Simulation summary

Calculations on Ba2Sn in Pnma, No. 62 with vdW-DF3-opt2 yield a magnetic moment of 0.00 μB/formula unit.

With DFT-r2SCAN, we obtain for Ni2TaGa in Fm-3m a magnetic moment of 0.00 μB/formula unit.

With GAM, we obtain for CaLa2IrO6 in R-3 a magnetic moment of 1.0 μB/formula unit.

With DFT-r2SCAN, we obtain for PtCd in P4/mmm, No. 123 a magnetic moment of 0.00 μB/formula unit.

With DFT-r2SCAN, we obtain for La8Fe4Ti4GeAsP2N12 in Pm a magnetic moment of 0.90 μB/formula unit.

Calculations on SmRhPb in P-62m, No. 189 with DFT-r2SCAN (remark: 4f moments left out) yield a magnetic moment of 0.00 μB/formula unit.

With DFT-r2SCAN, we obtain for YHf4Co5 in P4/mmm, No. 123 (remark: another spin order may be lower) a magnetic moment of 4.19 μB/formula unit.

With DFT-HSE06, we obtain for CuNbMo2Se6 in Cmc21 a magnetic moment of 0.00 μB/formula unit.

With r2SCAN+rVV10, we obtain for Cs2LiSb in Cmcm, No. 63 a magnetic moment of 0.00 μB/formula unit.

With DFT-r2SCAN, we obtain for VMnGe in P-62m, No. 189 a magnetic moment of 1.6 μB/formula unit.

Calculations on Zn2PdO3 in Immm, No. 71 with r2SCAN+rVV10 yield a magnetic moment of 0.00 μB/formula unit.

With DFT-r2SCAN, we obtain for Mg2SnGeP4 in I-4 a magnetic moment of 0.00 μB/formula unit.

With DFT-r2SCAN, we obtain for Ti2MnPt2CuIn2 in P-4m2 (remark: another spin order may be lower) a magnetic moment of 4.20 μB/formula unit.

Calculations on LiCrPBr in P3m1, No. 156 with DFT-r2SCAN (remark: another spin order may be lower) yield a magnetic moment of 3.0 μB/formula unit.

With DFT-r2SCAN, we obtain for YPt3B in P4mm, No. 99 a magnetic moment of 0.00 μB/formula unit.

With r2SCAN+U+rVV10, we obtain for Bi2Co2O5 in Iba2 a magnetic moment of 0.00 μB/formula unit.